{"formula": "BaBeSn₃", "sg": "Pm3̄m", "xc": "PBEsol, harmonic", "softest optical mode frequency at q = 0 in GGA-PBEsol (negative if unstable) [1/cm]": -93, "highest Γ-point phonon frequency without LO-TO splitting (PBEsol) [1/cm]": 368, "PBEsol-calculated frequency of the lowest-lying cell-doubling phonon (negative for an unstable mode) [1/cm]": -95, "largest imaginary phonon frequency from PBEsol (shown as negative, 0 if none) [1/cm]": -95, "maximum phonon frequency (PBEsol) [1/cm]": 371}
{"formula": "RaCaPb2F8", "sg": "I-4m2", "xc": "PBEsol, harmonic", "softest optical mode frequency at q = 0 in GGA-PBEsol (negative if unstable) [1/cm]": 59, "highest Γ-point phonon frequency without LO-TO splitting (PBEsol) [1/cm]": 337, "PBEsol-calculated frequency of the lowest-lying cell-doubling phonon (negative for an unstable mode) [1/cm]": 30, "maximum phonon frequency (PBEsol) [1/cm]": 354, "centroid of the PBEsol phonon density of states [1/cm]": 174, "ZPE (PBEsol) [meV/atom]": 32.3}
{"formula": "Ti2MoAl", "sg": "Fm-3m", "xc": "PBEsol, harmonic", "softest optical mode frequency at q = 0 in GGA-PBEsol (negative if unstable) [1/cm]": 167, "highest Γ-point phonon frequency without LO-TO splitting (PBEsol) [1/cm]": 340, "PBEsol-calculated frequency of the lowest-lying cell-doubling phonon (negative for an unstable mode) [1/cm]": 127, "largest imaginary phonon frequency from PBEsol (shown as negative, 0 if none) [1/cm]": 0, "maximum phonon frequency (PBEsol) [1/cm]": 365, "centroid of the PBEsol phonon density of states [1/cm]": 222}
{"formula": "NaSmNiO₄", "sg": "I4mm", "xc": "PBEsol, harmonic", "softest optical mode frequency at q = 0 in GGA-PBEsol (negative if unstable) [1/cm]": 123, "highest Γ-point phonon frequency without LO-TO splitting (PBEsol) [1/cm]": 651, "PBEsol-calculated frequency of the lowest-lying cell-doubling phonon (negative for an unstable mode) [1/cm]": 57, "largest imaginary phonon frequency from PBEsol (shown as negative, 0 if none) [1/cm]": 0, "maximum phonon frequency (PBEsol) [1/cm]": 694, "centroid of the PBEsol phonon density of states [1/cm]": 313}
{"formula": "potassium hexachlorohafnate(IV)", "sg": "I4/m", "xc": "PBEsol, harmonic", "softest optical mode frequency at q = 0 in GGA-PBEsol (negative if unstable) [1/cm]": 13, "highest Γ-point phonon frequency without LO-TO splitting (PBEsol) [1/cm]": 327, "PBEsol-calculated frequency of the lowest-lying cell-doubling phonon (negative for an unstable mode) [1/cm]": -14, "largest imaginary phonon frequency from PBEsol (shown as negative, 0 if none) [1/cm]": -14, "maximum phonon frequency (PBEsol) [1/cm]": 327}
{"formula": "NbBeB", "sg": "P6₃/mmc", "xc": "PBEsol, harmonic", "softest optical mode frequency at q = 0 in GGA-PBEsol (negative if unstable) [1/cm]": 225, "highest Γ-point phonon frequency without LO-TO splitting (PBEsol) [1/cm]": 831, "PBEsol-calculated frequency of the lowest-lying cell-doubling phonon (negative for an unstable mode) [1/cm]": 154, "largest imaginary phonon frequency from PBEsol (shown as negative, 0 if none) [1/cm]": 0, "maximum phonon frequency (PBEsol) [1/cm]": 860, "centroid of the PBEsol phonon density of states [1/cm]": 489}
{"formula": "RuRh3Ga4", "sg": "Im-3m", "xc": "PBEsol, harmonic", "softest optical mode frequency at q = 0 in GGA-PBEsol (negative if unstable) [1/cm]": 107, "highest Γ-point phonon frequency without LO-TO splitting (PBEsol) [1/cm]": 262, "PBEsol-calculated frequency of the lowest-lying cell-doubling phonon (negative for an unstable mode) [1/cm]": 89, "largest imaginary phonon frequency from PBEsol (shown as negative, 0 if none) [1/cm]": 0, "maximum phonon frequency (PBEsol) [1/cm]": 262, "centroid of the PBEsol phonon density of states [1/cm]": 170}
{"formula": "Lu₂GeTe₄", "sg": "Fd3̄m", "xc": "PBEsol, harmonic", "softest optical mode frequency at q = 0 in GGA-PBEsol (negative if unstable) [1/cm]": 35, "highest Γ-point phonon frequency without LO-TO splitting (PBEsol) [1/cm]": 164, "PBEsol-calculated frequency of the lowest-lying cell-doubling phonon (negative for an unstable mode) [1/cm]": 14, "largest imaginary phonon frequency from PBEsol (shown as negative, 0 if none) [1/cm]": 0, "maximum phonon frequency (PBEsol) [1/cm]": 174, "centroid of the PBEsol phonon density of states [1/cm]": 98}
{"formula": "NaTl₃Te₄", "sg": "I422", "case": "element: Na", "xc": "PBEsol, harmonic", "softest optical mode frequency at q = 0 in GGA-PBEsol (negative if unstable) [1/cm]": 25, "highest Γ-point phonon frequency without LO-TO splitting (PBEsol) [1/cm]": 149, "PBEsol-calculated frequency of the lowest-lying cell-doubling phonon (negative for an unstable mode) [1/cm]": 21, "largest imaginary phonon frequency from PBEsol (shown as negative, 0 if none) [1/cm]": 0, "maximum phonon frequency (PBEsol) [1/cm]": 149, "centroid of the PBEsol phonon density of states [1/cm]": 73}
{"formula": "AgAl₃S₅", "sg": "P1", "xc": "PBEsol, harmonic", "softest optical mode frequency at q = 0 in GGA-PBEsol (negative if unstable) [1/cm]": 70, "highest Γ-point phonon frequency without LO-TO splitting (PBEsol) [1/cm]": 483, "maximum phonon frequency (PBEsol) [1/cm]": 517, "centroid of the PBEsol phonon density of states [1/cm]": 256, "ratio of upper to lower edge frequency of the lowest phonon band gap (PBEsol, 1 if no gap)": 1.18, "ZPE (PBEsol) [meV/atom]": 47.7}
{"formula": "ScAl(BO₃)₂", "sg": "R3̄", "xc": "PBEsol, harmonic", "softest optical mode frequency at q = 0 in GGA-PBEsol (negative if unstable) [1/cm]": 216, "highest Γ-point phonon frequency without LO-TO splitting (PBEsol) [1/cm]": 1235, "PBEsol-calculated frequency of the lowest-lying cell-doubling phonon (negative for an unstable mode) [1/cm]": 143, "largest imaginary phonon frequency from PBEsol (shown as negative, 0 if none) [1/cm]": 0, "maximum phonon frequency (PBEsol) [1/cm]": 1389, "centroid of the PBEsol phonon density of states [1/cm]": 559}
{"formula": "RaCd₂As₂", "sg": "I4/mmm", "xc": "PBEsol, harmonic", "softest optical mode frequency at q = 0 in GGA-PBEsol (negative if unstable) [1/cm]": 50, "highest Γ-point phonon frequency without LO-TO splitting (PBEsol) [1/cm]": 165, "PBEsol-calculated frequency of the lowest-lying cell-doubling phonon (negative for an unstable mode) [1/cm]": 30, "largest imaginary phonon frequency from PBEsol (shown as negative, 0 if none) [1/cm]": 0, "maximum phonon frequency (PBEsol) [1/cm]": 184, "centroid of the PBEsol phonon density of states [1/cm]": 98}